Simulation summary

titanite-type CaAlTaO$_5$, holes by HSE06 + spin-orbit coupling => Seebeck coefficient at 900 K and a carrier concentration of 1e+18 cm⁻³ 821 μV K⁻¹, Seebeck coefficient at 900 K and a carrier concentration of 1e+19 cm⁻³ 622 μV K⁻¹, Seebeck coefficient at 900 K and a carrier concentration of 1e+20 cm⁻³ 424 μV K⁻¹, Seebeck coefficient at 900 K and a carrier concentration of 1e+21 cm⁻³ 230 μV K⁻¹
La2Zn2Cl in R-3m by DFT-r2SCAN => bulk elastic modulus 52 GPa
MnGaSe$_3$ in Cmc2$_1$, at T = 600 K by r2SCAN+rVV10 => cutoff frequency for 50% of the phonon heat transport in 100 nm grains 54 cm^-1, cutoff frequency for 90% of the phonon heat transport in 100 nm grains 101 cm^-1
SrCuF$_6$ in P$\bar{1}$ by DFT-HSE06 => electronic part of the relative permittivity (ε$_{el}$) 3.50, refractive index 1.87, birefringence δ 0.247, normal-incidence reflectivity from ε$_∞$ 0.092, electronic polarizability 10.5 Å³ per formula unit
V2C in Pbcn, interstitial F by DFT-r2SCAN => interstitial fluorine binding energy 1.16 eV, effective volume of one added fluorine atom 5.6 Å^3, change in total magnetization of the cell upon insertion of one F atom 0.00 Bohr magnetons
La$_2$Ir$_4$GaSn$_3$ in P$\bar{4}$m2 by DFT-r2SCAN => mean Bader charge on lanthanum atoms 1.65 e, mean Bader charge on iridium atoms -1.30 e, mean Bader charge on gallium atoms 0.40 e, mean Bader charge on tin atoms 0.49 e
Fe(H2PO4)3 in R-3c by r2SCAN+U => atomic volume 12.2 Å³/atom
MgAgGa$_2$ in C2/c by DFT-r2SCAN => reflectivity at 450 nm 77 %, reflectivity at 550 nm 77 %, reflectivity at 633 nm 78 %, reflectivity at 650 nm 79 %